With r2SCAN, we obtain for ordered In2Sb0.5As2.5 (Imm2) a lowest optical phonon at the zone centre (negative if imaginary) of 30.98 cm⁻¹.
With r²SCAN+D3(BJ), we obtain for C14H4S12 (P-1) (pressure: 4 GPa) a lowest optical phonon at the zone centre (negative if imaginary) of 67.75 cm⁻¹.
Calculations on WCo5 (P-62m) (lattice fixed to that of CuCo5) with PBEsol yield a lowest optical phonon at the zone centre (negative if imaginary) of 154.9 cm⁻¹.
Calculations on CoAsO4 (C2/m) with r²SCAN+D3(BJ) yield a lowest optical phonon at the zone centre (negative if imaginary) of 242.0 cm⁻¹.